{"compound": "Be3 Hg1 Se3 Te1", "space_group": "P3m1, trigonal", "method": "PET-OMat-S (machine-learned potential)", "unit cell volume [Å³]": 172.2, "number of formula units Z": 1}
{"compound": "Ge1 S1 Sn1 Te1", "space_group": "P2/m, monoclinic", "method": "r²SCAN", "unit cell volume [Å³]": 205.5, "number of atoms in the cell": 8}
{"compound": "HfRuGa3 intermetallic", "space_group": "Pm-3m, cubic", "method": "r²SCAN", "unit cell volume (Z = 3) [Å³]": 238.8}
{"compound": "potassium lanthanum telluride (KLaTe2)", "space_group": "R-3m, rhombohedral", "method": "r²SCAN", "unit cell volume (hexagonal axes) [Å³]": 471.5, "number of atoms in the cell": 12}
{"compound": "Cl7 Sb1 Zn1", "space_group": "R3m, rhombohedral", "method": "r2SCAN+rVV10", "unit cell volume (hexagonal axes) [Å³]": 769.5, "number of formula units Z": 3}
{"compound": "Br1 Ca1 Cl1", "space_group": "P2_1/m, monoclinic", "method": "r²SCAN", "unit cell volume (Z = 2) [Å³]": 170.7}
{"compound": "Si2BON3", "space_group": "Ima2", "method": "r²SCAN", "unit cell volume [Å³]": 362.3, "number of atoms in the cell": 28}
{"compound": "cesium lithium lanthanum iodide (Cs2LiLaI6)", "space_group": "Fm-3m, cubic", "method": "BLYP", "unit cell volume [Å³]": 2016, "number of atoms in the cell": 40}
{"compound": "W4Ge3Si5", "space_group": "Cm", "method": "GGA-PBEsol", "unit cell volume [Å³]": 335.5, "number of atoms in the cell": 24}
{"compound": "strontium zirconium hafnium oxide (Sr2ZrHfO6)", "space_group": "Amm2, orthorhombic", "method": "SevenNet-l3i5 (machine-learned potential)", "unit cell volume [Å³]": 290.9, "number of formula units Z": 2}
{"compound": "K2TeAt6", "space_group": "I4/m", "method": "PET-MAD-S 1.6 (machine-learned potential)", "unit cell volume (18 atoms) [Å³]": 863.0}
{"compound": "C22H12S4", "space_group": "P-1", "method": "rVV10", "remark": "doubtful: the cell isn't fully relaxed", "unit cell volume [Å³]": 820.1, "number of formula units Z": 2}
{"compound": "NbNi5", "space_group": "P-1", "method": "PET-OMat-S (machine-learned potential)", "unit cell volume [Å³]": 71.17, "number of formula units Z": 1}
{"compound": "sodium beryllium arsenide (NaBe4As3)", "space_group": "R-3m, rhombohedral", "method": "r²SCAN", "unit cell volume (hexagonal axes) [Å³]": 384.2, "number of formula units Z": 3}
{"compound": "ordered SnSe0.75Te0.25", "space_group": "R-3m, rhombohedral", "method": "GAM", "unit cell volume (hexagonal axes, 24 atoms) [Å³]": 764.8, "volume per atom [Å³]": 31.87}
{"compound": "ordered Sn0.25Ge0.75", "space_group": "I-42d, tetragonal", "method": "PET-OMat-S (machine-learned potential)", "unit cell volume [Å³]": 430.0, "number of atoms in the cell": 16}